Simulation summary

AgPdHf4 (space group Cmmm) was studied in r2SCAN, where its unit cell volume equals 238.1 Å³ and its number of formula units Z equals 2. AgSnSb (space group F-43m) was studied in PBEsol, where its unit cell volume (12 atoms) equals 304.9 Å³. Ga3AlO6 (space group R3) was studied in MACE-MPA-0 (machine-learned potential), where its unit cell volume (hexagonal axes) equals 289.0 Å³ and its number of formula units Z equals 3. Within r2SCAN, Ta3HfC4 (space group Pmmm) is found to have a unit cell volume (Z = 1) of 91.19 Å³ and a volume per atom of 11.40 Å³. Zn3Pt4Ti (space group Pmma) was studied in r2SCAN, where its unit cell volume (Z = 2) equals 232.0 Å³. Al5NiPdSr (space group Imm2) was studied in HSE06, where its unit cell volume equals 290.6 Å³, its number of formula units Z equals 2 and its volume per atom equals 18.17 Å³. Within r2SCAN, KSbO2 (space group C2/c) is found to have a unit cell volume (Z = 4) of 301.4 Å³ and a volume per atom of 18.84 Å³. Mg3HgS4O16 (space group P-4m2) was studied in r2SCAN, where its unit cell volume equals 264.2 Å³, its number of formula units Z equals 1 and its volume per atom equals 11.01 Å³. Y2Au2Zn (space group Cmmm) was studied in PET-MAD-S 1.6 (machine-learned potential), where its unit cell volume (10 atoms) equals 224.4 Å³. SnGeSe2 (space group Cmc2_1) was studied in PBEsol, where its unit cell volume equals 392.3 Å³ and its number of formula units Z equals 4. Within r2SCAN+rVV10, TaBaSbS6 (space group P312) is found to have a unit cell volume of 243.5 Å³, a number of atoms in the cell of 9 and a volume per atom of 27.05 Å³. Ti3Pt3Si2Ge (space group P-6) was studied in PBEsol, where its unit cell volume (9 atoms) equals 133.2 Å³ and its volume per atom equals 14.80 Å³. Within LDA, CaK2Br4 (space group I4/mmm) is found to have a unit cell volume (14 atoms) of 479.3 Å³. Pt2ZrScLa (space group F222) was studied in PBEsol, where its unit cell volume (20 atoms) equals 449.8 Å³. Fr2NaCmF6 (space group Fm-3m) was studied in r2SCAN, where its unit cell volume equals 794.4 Å³ and its number of atoms in the cell equals 40. BaGeAs2 (space group I-42d) was studied in PBEsol+D3(BJ), where its unit cell volume (Z = 4) equals 428.6 Å³. Within r2SCAN, RbMgH3 (space group R-3m) is found to have a unit cell volume (hexagonal axes) of 679.9 Å³ and a number of formula units Z of 9. W3TeSe5 (space group P-62m) was studied in r2SCAN+rVV10, where its unit cell volume (Z = 2) equals 388.3 Å³ and its volume per atom equals 21.57 Å³. Within HSE06, Hg2CaSr3Ge2 (space group P-4m2) is found to have a unit cell volume (8 atoms) of 232.2 Å³ and a volume per atom of 29.03 Å³. Within PBEsol, Co3FeLa2As2N2 (space group Cm) is found to have a unit cell volume of 279.7 Å³ and a number of atoms in the cell of 20. Sn2AuTe (space group R-3m) was studied in r2SCAN+rVV10, where its unit cell volume (hexagonal axes) equals 313.9 Å³ and its number of formula units Z equals 3. Al6Cu2CoRu (space group P3m1) was studied in r2SCAN, where its unit cell volume (10 atoms) equals 145.0 Å³. SnF3 (space group Fm-3m) was studied in HSE06, where its unit cell volume (Z = 8) equals 667.7 Å³. Within PBEsol, Ni7Cu2 (space group P-31m) is found to have a unit cell volume (9 atoms) of 95.03 Å³ and a volume per atom of 10.56 Å³.